First-principles data

compound	symmetry	case	method	remark	result
K<sub>2</sub>YbMoO<sub>4</sub>(PO<sub>4</sub>)	Ibca, orthorhombic	-	r²SCAN shifted to the HSE06 gap	-	photon energy at which the direct absorption coefficient reaches 1 μm⁻¹ 4.80 eV; calculated excess of the optical onset over the energy gap 0.02 eV; photon energy at which the direct absorption coefficient reaches 10 μm⁻¹ 8.63 eV; α<sub>dir</sub>(589 nm) 0.00 per μm; theoretical maximum power conversion efficiency of a 0.5 μm thick solar cell from direct absorption 0.0 %
C<sub>10</sub>H<sub>22</sub>Cl<sub>4</sub>N<sub>2</sub>Pt	P2<sub>1</sub>/c, monoclinic	-	r²SCAN+rVV10	-	electron band mass 3.80 mₑ
Fe-Ir-Ni-Al compound FeIrNiAl	Pmmm, orthorhombic	-	DFT-PBEsol	-	atomic volume 12.4 Å3/atom
Sc-Zn compound ScZn<sub>2</sub>	P6<sub>3</sub>/mmc, hexagonal	-	DFT-r2SCAN	-	Sc 3d orbital occupancy per atom 2.2; centre of gravity of the occupied Sc 3d states with respect to the Fermi energy -1.56 eV; Zn 3d orbital occupancy per atom 10; centre of gravity of the occupied Zn 3d states with respect to the Fermi energy -7.47 eV
strontium selenite	P2<sub>1</sub>/c, monoclinic	-	DFT-r2SCAN	-	static ε<sub>r</sub> 8.1
FeV<sub>5</sub>(PO<sub>4</sub>)<sub>6</sub>	P1, triclinic	-	DFT-HSE06	-	largest magnitude of the magnetisation integrated over one Fe-centred atomic sphere 4.01 Bohr magnetons; largest magnitude of the magnetisation integrated over one V-centred atomic sphere 1.58 Bohr magnetons
K2NiF4-type Sr<sub>2</sub>HfO<sub>4</sub>	-	Al<sub>Hf</sub>	DFT-HSE06	further charges may be stable; The perfect crystal gains by a distortion that a defect or a carrier set off in another calculation, so it is probably unstable at 0 K, and these numbers are for the undistorted form	E(+/0) - E<sub>VBM</sub> 0.25 eV; E<sub>CBM</sub> - E(+/0) 5.01 eV; E(0/-) - E<sub>VBM</sub> 0.80 eV; E<sub>CBM</sub> - E(0/-) 4.47 eV
SnSe(100) [Pnma] grown on cubic CuI(110)	-	-	r²SCAN+rVV10	-	ideal work of separation 0.268 J m-2; shortest interatomic distance across the interface 2.41 Å; interfacial dipole energy -0.683 eV
C<sub>10</sub>H<sub>9</sub>N	P2<sub>1</sub>/c, monoclinic	-	r²SCAN + spin-orbit coupling	-	energy separation of the spin-split valence bands 0.00 meV; VB spin-splitting coefficient α 0.00 eV Å; spin splitting of the conduction band 0.00 meV; conduction band spin splitting parameter α<sub>c</sub> 0.00 eV Å
C13H14CdCl2N2	P2/c	-	r²SCAN+rVV10	-	mean Bader charge on nitrogen atoms -1.20 e; mean Bader charge on hydrogen atoms 0.16 e; mean Bader charge on cadmium atoms 1.21 e; mean Bader charge on carbon atoms 0.03 e; mean Bader charge on chlorine atoms -0.70 e
LaMn3Cr4O12	Im-3	-	r²SCAN+U	-	K/μ 1.92; longitudinal sound velocity 8.02 km/s; v<sub>t</sub> 4.45 km/s; average sound velocity 4.95 km/s; Debye temperature θ<sub>D</sub> 681 K; minimum lattice thermal conductivity 2.0 W/m·K
MgFe2O4	Imma	-	revPBE+D3	D3 may have made this false; in the model cell's axes, which needn't be the real crystal's	C<sub>11</sub> 253 GPa; C<sub>12</sub> 97.9 GPa; C<sub>13</sub> 111 GPa; C<sub>33</sub> 231 GPa; C<sub>44</sub> 87.0 GPa; C<sub>66</sub> 53.7 GPa
Ca-Y-Pd-Sn compound CaYPd<sub>2</sub>Sn<sub>2</sub>	P-3m1, trigonal	-	DFT-PBEsol	-	atomic volume 21.9 Å3/atom
Ba<sub>2</sub>TiS<sub>4</sub> (barium titanium sulfide)	Pnma, orthorhombic	S<sub>i</sub>, growth conditions giving the lowest defect formation energy	r²SCAN+rVV10 with HSE06 band edges	-	energy of formation for net charge +2 with the electron chemical potential at the VBM -0.46 eV; energy of formation for net charge 0 with the electron chemical potential at the VBM 0.44 eV; energy of formation for net charge -1 with the electron chemical potential at the VBM 3.20 eV
HfSeH<sub>2</sub>	R3m, rhombohedral	-	r²SCAN+SOC	-	formation energy per atom -0.87 eV/atom
Cr-Fe-Al compound CrFeAl	I4mm, tetragonal	-	DFT-r2SCAN	-	R(450 nm) 53 %; R(550 nm) 56 %; R(633 nm) 54 %; R(650 nm) 53 %